{"formula": "Ti3NbGaGe7", "sg": "C2", "case": "(130) surface", "xc": "RPBE", "RPBE molecular adsorption energy of N2 [eV]": -0.48}
{"formula": "La2SbTe", "sg": "R-3m", "case": "(10-14) surface", "xc": "RPBE", "RPBE molecular adsorption energy of N2 [eV]": -0.15}
{"formula": "strontium gallium germanide SrGaGe", "sg": "P6_3/mmc", "case": "(10-14) surface", "xc": "RPBE", "RPBE molecular adsorption energy of N2 [eV]": -0.11}
{"formula": "ZrNb7In20 intermetallic", "sg": "Pmm2", "case": "(113) surface", "xc": "RPBE", "RPBE molecular adsorption energy of N2 [eV]": -0.50}